Task: estimate the r2SCAN+U shifted to the HSE06 gap result for perovskite UKO3.
Answer: onset of direct absorption at 10 per μm 5.09 eV, direct absorption at 589 nm 0.00 per μm and efficiency of an ideal solar cell 0.5 μm thick by direct absorption 0.0 %